{"compound": "RbTaO3", "space_group": "R3m", "method": "HSE06", "magnetic moment [μB per formula unit]": 0.00}
{"compound": "MnCo3Ni6", "space_group": "P21/m", "method": "PBEsol", "remark": "another spin order may be lower", "magnetic moment [μB per formula unit]": 11.88}
{"compound": "Cr2AsO6", "space_group": "P42/mnm", "method": "r²SCAN+U", "magnetic moment [μB per formula unit]": 5.00}
{"compound": "Li2MnTe2", "space_group": "P-3m1", "method": "r²SCAN+rVV10", "magnetic moment [μB per formula unit]": 0.00}
{"compound": "U3O8", "space_group": "P-31m", "method": "r2SCAN", "remark": "another spin order may be lower", "magnetic moment [μB per formula unit]": 2.00}
{"compound": "Ti3MoNi", "space_group": "Cmcm", "method": "r2SCAN", "magnetic moment [μB per formula unit]": 0.00}
{"compound": "V2Mn5Co2Al3", "space_group": "I-4m2", "method": "r2SCAN", "magnetic moment [μB per formula unit]": 1.02}
{"compound": "Ba11Sr4PdO16", "space_group": "I4/mmm", "method": "r²SCAN0", "magnetic moment [μB per formula unit]": 0.00}